At the PET-OMat-S (machine-learned potential) level, Ir$_{4}$ScY [F-43m, #216] shows a conventional cell volume (Z = 4) of 421.0 Å³. According to SevenNet-l3i5 (machine-learned potential), ordered Sc$_{0.5}$Al$_{0.5}$N [P4/mmm, #123] has a volume of the unit cell (4 atoms) of 40.80 Å³ and a volume per atom of 10.20 Å³. At the r2SCAN level, La$_{2}$BaO$_{4}$ [Cmcm, #63] shows a cell volume (28 atoms) of 513.7 Å³. At the r2SCAN+U+rVV10 level, WTlBr$_{6}$ [C2/c, #15] shows a cell volume V (32 atoms) of 1011 Å³. At the HSE06 level, chalcopyrite CdGeP$_{2}$ [I-42d, #122] shows a unit cell volume (Z = 4) of 359.5 Å³. At the PBE level, Bi$_{2}$BaF$_{8}$ [R-3m, #166] shows a unit cell volume (hexagonal axes) of 503.6 Å³ and a number of atoms in the cell of 33. According to r2SCAN+rVV10, GaAgGeSiP$_{4}$ [I-4, #82] has a volume of the unit cell of 318.4 Å³ and a number of formula units Z of 2. At the PBE level, Al$_{3}$Ga$_{2}$InN$_{6}$ [Cm, #8] shows a cell volume V of 286.4 Å³ and a number of atoms in the cell of 24. According to r2SCAN, Mg$_{3}$Ge [Fm-3m, #225] has a unit-cell volume of 331.0 Å³ and a number of formula units Z of 4. At the r2SCAN level, spinel Cr$_{2}$MgO$_{4}$ shows a unit cell volume (56 atoms) of 578.5 Å³. At the PBEsol level, K$_{3}$CsSe$_{2}$S$_{4}$ [Cm, #8] shows a volume of the unit cell of 563.5 Å³ and a number of formula units Z of 2. According to WC, Sn$_{2}$PtFeNb$_{2}$ [I-42d, #122] has a unit cell volume (24 atoms) of 446.9 Å³. According to PBE, wurtzite CdSe [P63mc] has a cell volume (Z = 2) of 119.5 Å³ and a volume per atom of 29.86 Å³. At the r2SCAN+rVV10 level, NaMg2(SO3)2(OH)·H2O [P-1] shows a volume of the unit cell (Z = 2) of 346.6 Å³. According to PET-OMAD-S (machine-learned potential), WTeO$_{6}$ [Fm-3m, #225] has a unit cell volume of 452.3 Å³ and a number of formula units Z of 4. At the WC level, 3C-SiC shows a cell volume V (Z = 4) of 83.27 Å³ and a volume per atom of 10.41 Å³. According to r2SCAN, NiWSi [Pnma, #62] has a conventional cell volume (12 atoms) of 150.4 Å³. At the r2SCAN level, Zn$_{6}$Cu$_{3}$Pt$_{2}$ [P1, #1] shows a unit-cell volume of 146.8 Å³ and a number of atoms in the cell of 11. At the r2SCAN+SOC level, Mg4S2SeTe [Amm2] shows a cell volume V of 417.4 Å³ and a number of formula units Z of 2. At the r2SCAN level, In4Ga5Sn2 [P2/m] shows a conventional cell volume (Z = 1) of 262.5 Å³. According to r2SCAN, Ga$_{3}$Ir [P4$_{2}$/mnm, #136] has a cell volume V of 281.0 Å³ and a number of atoms in the cell of 16. According to PBEsol, Sn$_{2}$CuPt$_{2}$MnTi$_{2}$ [P-4m2, #115] has a conventional cell volume of 124.2 Å³, a number of formula units Z of 1 and a volume per atom of 15.53 Å³. At the PBEsol level, Zr$_{2}$HfCN$_{2}$ [Imm2, #44] shows a unit cell volume (Z = 2) of 143.7 Å³ and a volume per atom of 11.97 Å³. At the r2SCAN+rVV10 level, Mo$_{2}$NbNaS$_{6}$ [P-3, #147] shows a volume of the conventional unit cell of 367.6 Å³, a number of atoms in the cell of 20 and a volume per atom of 18.38 Å³.